Calculated properties

r2SCAN predicts that a carbon–sulfur defect pair (C_P–S_P) in zinc-blende InP (space group #216) has a lowest energy found relative to the nearest pair (charge 0, 5.91 Å apart) of 0.08 eV. r2SCAN gives TaMnSi (space group #38) a mean Bader basin volume (Ta) of 14.4 Å³, a mean Bader basin volume (Mn) of 11.7 Å³ and a mean Bader basin volume (Si) of 15.9 Å³. HSE06+D3 predicts that WS2 (space group P-6m2) has a lattice constant a of 3.143 Å, a lattice constant c of 19.39 Å, a density of 7.444 g/cm³, a mean distance to the nearest neighbour of 2.391 Å, a shortest distance from W to its first shell of neighbours of 2.391 Å and a longest distance from W to its first shell of neighbours of 2.391 Å. Experiment gives WS2 (hexagonal, P63/mmc) a density of 7.5 g/cm³ (298 K). r²SCAN+U gives garnet-type Mn3Al2Ge3O12 a shear modulus of 82 GPa and a Young's modulus of 209 GPa. r²SCAN+rVV10 predicts that RuTaO5 (space group #10) has a largest atomic moment of 1.04 μB, a magnetisation of 0.00 T and a lead of parallel spins over the best other order of -52 meV per magnetic atom. r2SCAN predicts that ZrTaC2 (space group P4/mmm) has a reflectance (450 nm) of 34 %, a reflectance (550 nm) of 26 %, a reflectance (633 nm) of 27 % and a reflectance (650 nm) of 28 %. r²SCAN+rVV10 gives hexagonal La (0001)/CaMoO4 (112) (remark: this method failed a lab check: work of separation) a work of separation of 2.26 J/m². PBEsol gives Mn8Co10NiPd (space group #139) (+1.2% (001) biaxial strain) a strain normal to the (001) plane of -1.406 %. r2SCAN predicts that NiZn3 (space group #139) has a resistivity times mean free path along worst axis of 9.16 ×10⁻¹⁶ Ω m². r2SCAN gives cubic Yb2Ge2O7 a nearest neighbours (Ge–O) of 1.90 Å and a nearest neighbours (Yb–O) of 2.13 Å. r²SCAN+U predicts that NaTi2Cl6 (space group C2/m) has a volume of 24.0 Å³ per atom. r2SCAN gives Ir2ZnGa (space group #123) a states at Fermi level with spin-orbit coupling of 0.24 per eV per atom.